Simulation summary

compound, symmetry, functional, result
RbCuF3, I4/mcm, r2SCAN meta-GGA, basal-plane hole effective mass 5.9 m₀; mh* along c 5.3 m₀
PbPa2O6, P-3m1, r2SCAN meta-GGA, basal-plane hole effective mass 1.6 m₀; mh* along c 3.5 m₀
FeAg2GdO4, P-3m1, r2SCAN+U, basal-plane hole effective mass 2.0 m₀; mh* along c 4.5 m₀
CuH4P2O6, P21/c, r2SCAN meta-GGA, "b-axis hole mass mh,b 2.4 m₀; mh* along c 8.3 m₀"
Ca3Cd3PdO8, R-3m, r2SCAN meta-GGA, basal-plane hole effective mass 1.4 m₀; mh* along c 1.9 m₀
CdMgRb2Cl6, R-3m, r2SCAN+rVV10, basal-plane hole effective mass 2.1 m₀; mh* along c 19 m₀
CaLaO4B, Pnma, r2SCAN meta-GGA, "mh* along c 1.1 m₀; mh* along a 2.1 m₀; b-axis hole mass mh,b 5.2 m₀"
TlPmS2O8, C2/m, r2SCAN meta-GGA, "effective hole mass 18° away from the [10−1] direction 2.1 m₀; b-axis hole mass mh,b 5.2 m₀; effective hole mass 15° away from the [101] direction 5.3 m₀"